First-principles data

TaMoTe₄ (Pmn2₁, no. 31) by r²SCAN+rVV10, harmonic → ratio of the frequencies just above and just below the lowest phonon gap in r2SCAN (1 for a gapless spectrum) 1.03, E_ZPE (r2SCAN) 25.5 meV atom⁻¹, r2SCAN vibrational entropy at 298 K 228.6 J/(mol K)
TiNiRh₂ (P4₂/mmc, no. 131) by r²SCAN, harmonic → ratio of the frequencies just above and just below the lowest phonon gap in r2SCAN (1 for a gapless spectrum) 1, E_ZPE (r2SCAN) 34.8 meV atom⁻¹, r2SCAN vibrational entropy at 298 K 117.2 J/(mol K)